Computed values

Li4As2O7 in P-1 / r2SCAN / depth of the self-trapped hole's level 2.75 eV / hole self-trapping energy 1.022 eV